Computed values

Compound; Symmetry; Functional; Result
YNi2GeSi; No. 107; r²SCAN; "energy above hull (E_hull) 0.0 meV per atom; cohesion energy 5.19 eV per atom; DOS(E_F) 0.61 per eV per atom; unrenormalised electronic heat capacity coefficient 7.20 mJ/(mol K²); crystal density 6.65 g cm⁻³"
Ba4CoOs2O12; R-3m; r2SCAN+U; "energy above hull (E_hull) 0.0 meV per atom; DOS(E_F) 0.28 per eV per atom; unrenormalised electronic heat capacity coefficient 12.7 mJ/(mol K²); crystal density 7.54 g cm⁻³; ΔE_f with SOC -2.213 eV per atom"